We ran HSE06+SOC on electrons in monoclinic BaGaAlO4 (C2, #5) and found that its thermoelectric power at 900 K and a carrier density of 1e+18 cm⁻³ is -525 μV K⁻¹, its thermoelectric power at 900 K and a carrier density of 1e+19 cm⁻³ is -329 μV K⁻¹ and its thermoelectric power at 900 K and a carrier density of 1e+20 cm⁻³ is -148 μV K⁻¹.

When holes in monoclinic lithium platinate (C2/m, #12) is calculated with HSE06+SOC, the thermoelectric power at 900 K and a carrier density of 1e+18 cm⁻³ is 856 μV K⁻¹, the thermoelectric power at 900 K and a carrier density of 1e+19 cm⁻³ is 657 μV K⁻¹, the thermoelectric power at 900 K and a carrier density of 1e+20 cm⁻³ is 459 μV K⁻¹ and the thermoelectric power at 900 K and a carrier density of 1e+21 cm⁻³ is 258 μV K⁻¹.

When holes in monoclinic InTeS (P21/c, #14) is calculated with HSE06+SOC, the thermoelectric power at 900 K and a carrier density of 1e+18 cm⁻³ is 8 μV K⁻¹, the thermoelectric power at 900 K and a carrier density of 1e+19 cm⁻³ is 201 μV K⁻¹, the thermoelectric power at 900 K and a carrier density of 1e+20 cm⁻³ is 305 μV K⁻¹ and the thermoelectric power at 900 K and a carrier density of 1e+21 cm⁻³ is 113 μV K⁻¹.

We ran HSE06+SOC on holes in Y2ScIn3Te6 (C2/m) and found that its thermoelectric power at 900 K and a carrier density of 1e+18 cm⁻³ is 20 μV K⁻¹, its thermoelectric power at 900 K and a carrier density of 1e+19 cm⁻³ is 33 μV K⁻¹ and its thermoelectric power at 900 K and a carrier density of 1e+20 cm⁻³ is 67 μV K⁻¹.

When holes in shcherbinaite (vanadia) is calculated with HSE06+SOC, the thermoelectric power at 900 K and a carrier density of 1e+18 cm⁻³ is 840 μV K⁻¹ and the thermoelectric power at 900 K and a carrier density of 1e+21 cm⁻³ is 251 μV K⁻¹.

When holes in La3AgSnS7 (P63) is calculated with HSE06+SOC, the thermoelectric power at 900 K and a carrier density of 1e+18 cm⁻³ is 713 μV K⁻¹, the thermoelectric power at 900 K and a carrier density of 1e+19 cm⁻³ is 515 μV K⁻¹, the thermoelectric power at 900 K and a carrier density of 1e+20 cm⁻³ is 318 μV K⁻¹ and the thermoelectric power at 900 K and a carrier density of 1e+21 cm⁻³ is 132 μV K⁻¹.

When holes in monoclinic Y2Mo4O15 (P21/c, #14) is calculated with HSE06+SOC (remark: The holes are so heavy that they may hop rather than move in bands, which the calculation assumes), the thermoelectric power at 900 K and a carrier density of 1e+18 cm⁻³ is 839 μV K⁻¹, the thermoelectric power at 900 K and a carrier density of 1e+19 cm⁻³ is 641 μV K⁻¹, the thermoelectric power at 900 K and a carrier density of 1e+20 cm⁻³ is 443 μV K⁻¹ and the thermoelectric power at 900 K and a carrier density of 1e+21 cm⁻³ is 245 μV K⁻¹.

When holes in triclinic NaP15 (P-1, #2) is calculated with r2SCAN+SOC, the thermoelectric power at 900 K and a carrier density of 1e+18 cm⁻³ is 755 μV K⁻¹, the thermoelectric power at 900 K and a carrier density of 1e+19 cm⁻³ is 563 μV K⁻¹, the thermoelectric power at 900 K and a carrier density of 1e+20 cm⁻³ is 365 μV K⁻¹ and the thermoelectric power at 900 K and a carrier density of 1e+21 cm⁻³ is 168 μV K⁻¹.